DFT results

- ordered CaGa0.5Al0.5 (space group P4/mmm): r²SCAN λ at the reflectance dip 520 nm, reflectivity at the dip 49 %
- ErPt (space group Pnma): r²SCAN λ at the reflectance dip 540 nm, reflectivity at the dip 42 %
- Y2Pt3CuSi4 (space group P-4m2): r²SCAN λ at the reflectance dip 480 nm, reflectivity at the dip 37 %
- SmRh4B4 (space group P42/nmc): r²SCAN λ at the reflectance dip 520 nm, reflectivity at the dip 49 %
- Ag3SeS (space group C2/m): r²SCAN λ at the reflectance dip 520 nm, reflectivity at the dip 20 %
- Sr2PdPtIn4 (space group Amm2): r²SCAN λ at the reflectance dip 600 nm, reflectivity at the dip 50 %
- Y2PS (space group R-3m): r²SCAN λ at the reflectance dip 630 nm, reflectivity at the dip 3 %
- MnCoNiIn (space group F-43m): r²SCAN λ at the reflectance dip 500 nm, reflectivity at the dip 38 %